Calculated properties

According to GGA-PBEsol, HfV₃P₂ [I4mm] (-0.75% biaxial strain in the (110) plane) has a wavenumber of the lowest-lying optical phonon at the Brillouin zone centre (negative if imaginary) of 127.3 cm-1.
At the r²SCAN level, Ti₂Ta₅ [I4/mmm] shows a DOS at the Fermi level of 1.30 per eV per atom.
According to GGA-PBEsol, SrIn₂P₂ [P6₃/mmc] has a wavenumber of the lowest-lying optical phonon at the Brillouin zone centre (negative if imaginary) of 35.00 cm-1, an isotropic average of the lattice thermal conductivity tensor at 300 K of 7.059 W/(m·K), a c-axis phonon thermal conductivity κph at T = 300 K of 5.055 W/(m·K) and a Tr(κL)/3 at 300 K with zero isotopic mass variance of 7.082 W/(m·K).
According to r²SCAN, Zr₂SSeTe₂ [Imm2] has an enthalpy of formation of -1.18 eV per atom.
According to vdW-DF-C09, Ir_{Ti} in karrooite (MgTi₂O₅) (1 in 12) has a net spin magnetization integrated over the cell of 1 μ_B and a largest single-site spin moment (m_max) of 0.582 μ_B.
According to r2SCAN + spin-orbit coupling, LiMnTiO₄ [C2/c] has a magnetocrystalline anisotropy K of 1.18 MJ/m³ and a magneto-crystalline anisotropy energy E_MCA of 0.55 meV per magnetic atom.
At the r2SCAN + spin-orbit coupling level, conduction-band electrons in BaGa₂Te₄ [Cccm] (remark: The undoped crystal's own electrons and holes change the coefficient by 10 μV/K or more up to 10¹⁸ per cm³ at 900 K, and the second set's often at heavier doping and lower temperature too. Those values hang on the gap, and on giving electrons and holes the same relaxation time. r2SCAN usually makes a gap too narrow. HSE06 gives these bands a gap of 0.95 eV) shows a thermoelectric power (TEP) at 900 K with doping of 1e+18 per cubic centimetre of -282 μV/K, a thermoelectric power (TEP) at 900 K with doping of 1e+19 per cubic centimetre of -265 μV/K and a thermoelectric power (TEP) at 900 K with doping of 1e+20 per cubic centimetre of -109 μV/K.
According to HSE, Li3PaZr2Se6 [C2/m] has a theoretical Eg of 0.00 eV.
According to PET-OMat-S (machine-learned potential), Na2HgBr2I2 [P1] has a wavenumber of the lowest-lying optical phonon at the Brillouin zone centre (negative if imaginary) of 26.17 cm-1.
At the r²SCAN level, EuLu2F8 [C2/m] shows a saturation magnetic polarisation Js of 0.58 T.
According to r²SCAN, RbK₂IF₈ [I4̄m2] has an I quadrupolar coupling constant CQ (absolute value) of 3.47 MHz, a highest NQR transition frequency for I of 1.04 MHz, a F-site Vzz of 14.0 ×10²¹ V/m² and a F-site field-gradient asymmetry parameter of 0.04.
At the GGA-PBEsol level, TiTaO₄ [Pnc2] shows a density of states N(E) averaged over approximately EF ± 0.4 eV of 0.553 states/eV per atom, an electron spin polarization in an energy window around EF of 54.23 % and a largest single-site spin moment (m_max) of 0.634 μ_B.
According to r²SCAN, BaTiS₃ [Cmc2₁] has a c-axis electron effective mass of 0.34 m_e, an electron effective mass me* along the a direction of 0.53 m_e and an electron mass parallel to the b-axis of 1.1 m_e.
According to rev-vdW-DF2, CrB-type ScSi [Cmcm] has a density of states N(E) averaged over approximately EF ± 0.4 eV of 0.543 states/eV per atom.
According to r2SCAN+rVV10, Fr₄ZnP₂ [R3̄m] has a CBM effective mass of 0.24 m_e.
According to r2SCAN+rVV10, Cd₃Zn₄Te₇ [R3m] has a CBM effective mass of 0.10 m_e.
At the r²SCAN level, Y₃ScGe₂C [Immm] shows an ωp of 1.25 eV, a root-mean-square Fermi velocity of 4.45 ×10⁵ m/s, a ρ·λ of 152 ×10⁻¹⁶ Ω m², a minimum plasma frequency of 1.10 eV, a maximum plasma frequency of 1.44 eV and a ρ0λ along the best axis of 131 ×10⁻¹⁶ Ω m².
According to GGA-PBEsol, Au₂Ag₃ [I4/mmm] (at 3 GPa) has a wavenumber of the lowest-lying optical phonon at the Brillouin zone centre (negative if imaginary) of 82.55 cm-1.
According to r²SCAN, a neutral Al vacancy in AlBiO4 [Cmmm] (24-atom cell, from the pure elements) has a formation energy E_f of 13.76 eV.
According to EAM (force field), Ti2W5 [C2/m] has a bulk elastic modulus of 228 GPa.
At the HSE level, DyFeTeO₆ [P3̄1c] (remark: 4f levels left out) shows a theoretical direct gap Eg^dir of 3.92 eV and a theoretical Eg^SOC of 3.87 eV.
At the r²SCAN level, Bi₂HgPuO₈ [Cmmm] shows an absolute local spin moment on Pu including SOC of 1.19 μ_B.
According to GW (G0W0 from r2SCAN), Sn₅S₂Se₂Te [R3m] (+2.4% biaxial strain in the (10-10) plane, other dimensions held) (remark: doubtful: the cells may differ in a second way, such as a distortion that only some of them made, so their differences needn't come from the stated change) has a theoretical Eg of 0.30 eV.
At the HSE level, Ga₄GeS₇ [Pc] shows a high-frequency dielectric constant ε∞ of 5.26, an index of refraction of 2.29, a birefringence Δn of 0.144, a sub-gap reflectivity R of 0.154 and a high-frequency polarizability α∞ of 38.9 Å³ per formula unit.
According to r²SCAN, NiCu [P-3m1] has an elastic shear modulus of 67.9 GPa, an E-modulus of 182 GPa, a Poisson ratio of 0.34, a crystal density of 9.25 g/cm³, an inverse volume compressibility of 186 GPa and an elastic anisotropy index Aᵁ of 0.37. Experimentally, Cu0.5Ni0.5 (alloy, Fm-3m) has a Young's modulus of 200 GPa (film, homogeneous annealed foil, (111) texture, in-plane, microtensile test).
At the r2SCAN+U level, Ba₂FeMoO₆ [Immm] shows an electron mass parallel to the b-axis of 0.96 m_e, an electron effective mass me* along the a direction of 1.2 m_e and a c-axis electron effective mass of 4.2 m_e.
At the r²SCAN level, BiPdSbO6 [P312] shows an elastic constant C11 of 270 GPa, an elastic constant C12 of 135 GPa, an elastic constant C13 of 108 GPa, an elastic constant C33 of 170 GPa, an elastic constant C44 of 74.1 GPa and an elastic constant C15 of 17.1 GPa.
According to r²SCAN, GdPd [Cmcm] has a Gd-site Vzz of -2.40 ×10²¹ V/m², a Gd-site field-gradient asymmetry parameter of 0.45, a Gd quadrupolar coupling constant CQ (absolute value) of 73.7 MHz, a highest NQR transition frequency for Gd of 38.1 MHz, a Pd-site Vzz of -4.77 ×10²¹ V/m² and a Pd-site field-gradient asymmetry parameter of 0.77.
At the r2SCAN+U level, Ag₄FeF₈ [C2/m] shows an elastic constant C46 of 4.3 GPa.
According to r²SCAN, the (100) surface plane of Cs₂TeCl₄Br₂ [I4/mmm] (15.1 Å film) has an E_vac − E_VBM of 6.51 eV.
At the r2SCAN+rVV10 level, KIn₂NpCl₆ [R3] shows a ΔE_hull of 80 meV/atom, a cohesion energy of 3.71 eV per atom, a crystal density of 3.77 g/cm³ and a DFT+SOC formation energy of -1.786 eV per atom.
At the r²SCAN level, FePdCu [C2/m] shows a total magnetic moment per atom of 1.13 Bohr magnetons per atom.